Computed values

formula  space group  case  method  remark  result  measured
Au2Cu2InAl  P-6m2  -  PET-OMat-S (machine-learned potential)  -  lowest zone-centre optic mode frequency (negative when imaginary) -65.69 cm^-1  -
CsGeI2Br  Pmmm  +1% biaxial strain in the (001) plane  PBEsol  -  lowest zone-centre optic mode frequency (negative when imaginary) -80.22 cm^-1  -
MgZn2S3  I-4m2  -  PBEsol  -  lowest zone-centre optic mode frequency (negative when imaginary) 82.49 cm^-1; direction-averaged optical dielectric constant 5.341; orientation-averaged phonon thermal conductivity at 300 K 15.85 W/m·K; lattice thermal conductivity κ⊥ (normal to c) at 300 K 17.67 W/m·K; average lattice thermal conductivity of the isotopically pure crystal at 300 K 16.46 W/m·K; directionally averaged long-wavelength refractive index 2.311  -
ZnSe  P63mc  on the lattice of ZnS  PBEsol  -  lowest zone-centre optic mode frequency (negative when imaginary) 21.73 cm^-1; direction-averaged optical dielectric constant 7.127; directionally averaged long-wavelength refractive index 2.670  unstrained ZnSe (F-43m): electronic permittivity 5.7, refractive index 2.42 (mid-infrared)
rosiaite-type PbSb2O6  -  at 12 GPa  PBEsol  -  lowest zone-centre optic mode frequency (negative when imaginary) 81.23 cm^-1  -
Li2CN2  I4/mmm  -  WC  -  lowest zone-centre optic mode frequency (negative when imaginary) 286.4 cm^-1  -
TiWMoNi  F-43m  -  r2SCAN  -  lowest zone-centre optic mode frequency (negative when imaginary) 146.0 cm^-1; total EPC strength λ 0.899; electron mean free path at 300 K 1.550 nm  -
ScGaAlN3  P3m1  -  LDA  -  lowest zone-centre optic mode frequency (negative when imaginary) 152.9 cm^-1  -
WRu2Al  Fm-3m  -  PBEsol  -  lowest zone-centre optic mode frequency (negative when imaginary) 145.4 cm^-1  -
HfTiN  Pmn21  -  PBEsol  -  lowest zone-centre optic mode frequency (negative when imaginary) 57.73 cm^-1; total EPC strength λ 0.419; electron mean free path at 300 K 5.143 nm  -
Ti2NbCN2  I4mm  -  SevenNet-l3i5 (machine-learned potential)  -  lowest zone-centre optic mode frequency (negative when imaginary) 151.8 cm^-1  -
HfCl2  Fm-3m  -  PBEsol  -  lowest zone-centre optic mode frequency (negative when imaginary) 129.7 cm^-1  -
SrGaSnH  P3m1  +1.6% biaxial strain in the (0001) plane  MACE-MPA-0 (machine-learned potential)  -  lowest zone-centre optic mode frequency (negative when imaginary) 94.53 cm^-1  -
gamma-TiAl  P4/mmm  at 2 GPa  PBEsol  -  lowest zone-centre optic mode frequency (negative when imaginary) 277.9 cm^-1; phonon-limited basal-plane resistivity at 300 K 16.06 μΩ cm; phonon contribution to the c-axis resistivity at 300 K 29.82 μΩ cm; total EPC strength λ 0.432; electron mean free path at 300 K 5.252 nm  TiAl (phase not stated) at ambient pressure: resistivity 48.5 μΩ cm (fused sample)
rock-salt SrSe  Fm-3m  -3.6% biaxial strain in the (001) plane  PBEsol  -  lowest zone-centre optic mode frequency (negative when imaginary) 117.0 cm^-1; orientation-averaged phonon thermal conductivity at 300 K 20.65 W/m·K; lattice thermal conductivity κ⊥ (normal to c) at 300 K 24.35 W/m·K; c-axis lattice thermal conductivity at 300 K 13.24 W/m·K; average lattice thermal conductivity of the isotopically pure crystal at 300 K 21.86 W/m·K  -
rhombohedral LaAlO3  -  at 6 GPa  PBEsol  doubtful: the differences between the cells may be largely numerical noise or rounding  lowest zone-centre optic mode frequency (negative when imaginary) 27.11 cm^-1  -
BaHgO2  R-3m  -  r2SCAN  -  lowest zone-centre optic mode frequency (negative when imaginary) 75.61 cm^-1  -
matlockite-type SrFCl  P4/nmm  -  PBEsol  -  lowest zone-centre optic mode frequency (negative when imaginary) 106.0 cm^-1  -
hexagonal La2O2S  -  at 4 GPa  PBEsol  -  lowest zone-centre optic mode frequency (negative when imaginary) 110.9 cm^-1; orientation-averaged phonon thermal conductivity at 300 K 16.03 W/m·K; lattice thermal conductivity κ⊥ (normal to c) at 300 K 17.43 W/m·K; c-axis lattice thermal conductivity at 300 K 13.24 W/m·K; average lattice thermal conductivity of the isotopically pure crystal at 300 K 16.05 W/m·K  La2O2S (hexagonal, P-3m1) at ambient pressure: thermal conductivity 0.05 W/(cm K) (single crystal)
L1₁-ordered PtCu  -  +1% biaxial strain in the (0001) plane  MEAM (force field)  -  lowest zone-centre optic mode frequency (negative when imaginary) 101.3 cm^-1  -
hcp Cd  P63/mmc  +1.5% uniaxial strain along [11-20]  PET-MAD-S 1.6 (machine-learned potential)  -  lowest zone-centre optic mode frequency (negative when imaginary) 32.18 cm^-1  -
BeZn2S2Se  P3m1  +3% biaxial strain in the (0001) plane  PBEsol  -  lowest zone-centre optic mode frequency (negative when imaginary) 54.05 cm^-1  -
Al  R-3m  -  PBEsol  -  lowest zone-centre optic mode frequency (negative when imaginary) -54.24 cm^-1  -
InAlPAs  R3m  -0.5% biaxial strain in the (0001) plane  SevenNet-l3i5 (machine-learned potential)  -  lowest zone-centre optic mode frequency (negative when imaginary) 76.76 cm^-1  -